DFT results

Compound & Space group & System & Theory & Remark & Result \\
\hline
Zr3S2Se4 & R3 & +2% uniaxial strain along [0001], other dimensions held & GFN1-xTB (tight binding) & doubtful: it relaxed to a cell whose proportions differ from the given one's by over 8% & strain energy per atom 1.467 meV atom⁻¹; uniaxial normal stress (compression negative) 0.965 GPa \\
orthorhombic ordered Hf$_{0.75}$Zr$_{0.25}$C & Cmmm, no. 65 & - & the bands' velocities (r²SCAN, with PBEsol's spin-orbit correction) & - & plasma frequency (r2SCAN, with any SOC correction) 3.29 eV \\